Computed values

Formula & Symmetry & Method & Absorption cross section per unit volume of a small sphere in water from 400 to 700 nm [μm²/μm³] & Absorption cross section per unit volume of a small sphere in water from 700 to 1350 nm [μm²/μm³] \\
\hline
Cl2 Mn2 O5 Sr3 & I4/mmm, no. 139 & r2SCAN+U & 12 & 13 \\